Ca10Sr2Ba (Fmmm) was studied in r²SCAN, where its total magnetic moment per formula unit equals 0.00 μB. Mn6Na3O13 (C2/m) was studied in r²SCAN (remark: another spin order may be lower), where its total magnetic moment per formula unit equals 19.01 μB. CoPtCu6 (P-6m2) was studied in GGA-PBE (remark: another spin order may be lower), where its total magnetic moment per formula unit equals 1.60 μB. Within r²SCAN, IrCo4Sc5 (P4/mmm) is found to have a total magnetic moment per formula unit of 0.00 μB. TiCs3F6 (I4/mmm) was studied in GGA-PBEsol (remark: another spin order may be lower), where its total magnetic moment per formula unit equals 1.0 μB. GaCrF6 (P-3) was studied in r²SCAN (remark: another spin order may be lower), where its total magnetic moment per formula unit equals 3.00 μB. Ta2CCl2 (P-3m1) was studied in r2SCAN+rVV10, where its total magnetic moment per formula unit equals 0.00 μB. SnBi2Te4 (R-3m) was studied in vdW-DF-cx, where its total magnetic moment per formula unit equals 0.00 μB.